Computed values

We ran PW91 on tetragonal BaTiO3 (P4mm) and found that its volume of the unit cell (5 atoms) is 66.14 Å³. We ran PBEsol on tetragonal GaN3Sc2 (I4/mmm) and found that its volume of the unit cell (12 atoms) is 128.0 Å³ and its volume per atom is 10.67 Å³. When monoclinic GeO6Te2 (P2_1/c) is calculated with PBEsol, the volume of the unit cell is 264.4 Å³ and the number of atoms in the cell is 18. When MoPt2-type Pt2W is calculated with r2SCAN, the volume of the unit cell (6 atoms) is 91.02 Å³.